Calculations on NbV₂C (No. 63) with r²SCAN yield an E above hull of 27 meV per atom, a cohesive energy per atom of 6.27 eV atom⁻¹, a density of states at the Fermi level of 0.43 per eV per atom, a bare Sommerfeld coefficient of 4.04 mJ/(mol K²) and a mass density of 7.25 g/cc.

Calculations on La₃Al₃Si (No. 44) with r²SCAN yield an E above hull of 43 meV per atom, a cohesive energy per atom of 4.46 eV atom⁻¹, a density of states at the Fermi level of 0.62 per eV per atom, a bare Sommerfeld coefficient of 10.29 mJ/(mol K²) and a mass density of 4.61 g/cc.

Calculations on Ca2Sc3Pt4 (P21/c) with r²SCAN yield an E above hull of 0.0 meV per atom, a cohesive energy per atom of 5.48 eV atom⁻¹, a density of states at the Fermi level of 0.54 per eV per atom, a bare Sommerfeld coefficient of 11.43 mJ/(mol K²), a mass density of 8.83 g/cc and a formation energy per atom including spin-orbit coupling of -1.122 eV atom⁻¹.

With r²SCAN, we obtain for Fe₅Co (No. 164) an E above hull of 12 meV per atom, a cohesive energy per atom of 4.75 eV atom⁻¹, a density of states at the Fermi level of 0.64 per eV per atom, a bare Sommerfeld coefficient of 9.06 mJ/(mol K²) and a mass density of 8.11 g/cc.